Computed values

BaZn3As3 (space group Pm-3n) | r2SCAN meta-GGA | unit cell volume 333.5 Å³ | number of atoms in the cell 14
titanium vanadium tungsten silicide Ti$_6$VW$_3$Si$_6$ (space group P312) | optB88-vdW | cell volume 241.8 Å³ | number of formula units Z 1
sodium indium oxide Na$_5$InO$_4$ (space group C2/m) | HSE06 hybrid DFT | unit-cell volume (20 atoms) 309.7 Å³ | volume per atom 15.48 Å³
SrHfSb$_2$Se$_2$ (space group P4mm) | WC | conventional cell volume (Z = 1) 150.4 Å³
Ba$_3$SrPd$_2$Ag$_6$Ga$_8$ (space group Fmm2) | HSE06 hybrid DFT | volume of the conventional unit cell 1848 Å³ | number of atoms in the cell 80
intermetallic FeRu$_2$Rh$_9$ (space group P4/mmm) | r2SCAN meta-GGA | cell volume V (12 atoms) 163.2 Å³
Pt$_3$GeC$_{32}$S$_{16}$F$_{48}$ (space group P-1) | r²SCAN+D4 | volume of the unit cell (Z = 1) 1445 Å³
Sb$_4$S$_3$ (space group R-3m) | r²SCAN+rVV10 | conventional cell volume (hexagonal axes) 554.8 Å³ | number of atoms in the cell 21
Ga$_2$AlBP$_4$ (space group P3m1) | GFN1-xTB (tight binding) | conventional cell volume 157.1 Å³ | number of formula units Z 1 | volume per atom 19.64 Å³
Sr$_2$BN$_2$F (space group Pnma) | r2SCAN meta-GGA | conventional cell volume 393.1 Å³ | number of formula units Z 4
silver indium chromium telluride AgInCr$_2$Te$_4$ (space group I-42m) | r²SCAN+rVV10 | unit-cell volume 505.3 Å³ | number of atoms in the cell 16 | volume per atom 31.58 Å³
W2SeS3 (space group P-6m2) | r²SCAN+rVV10 | volume of the unit cell 224.6 Å³ | number of formula units Z 2 | volume per atom 18.72 Å³
potassium sodium silver oxide K$_4$Na$_3$AgO$_4$ (space group I-42m) | MACE-MPA-0 (machine-learned potential) | cell volume V (24 atoms) 420.8 Å³
ZnAlSbSe (space group Pmn2$_1$) | r²SCAN+rVV10 | unit-cell volume (Z = 2) 205.5 Å³
silver(I) iodide (space group Cmcm) | r²SCAN+rVV10 | volume of the conventional unit cell 227.8 Å³ | number of formula units Z 4 | volume per atom 28.47 Å³
sodium lithium gold sulfide Na$_2$Li$_3$AuS$_3$ (space group Cccm) | r2SCAN meta-GGA | unit cell volume (36 atoms) 678.2 Å³ | volume per atom 18.84 Å³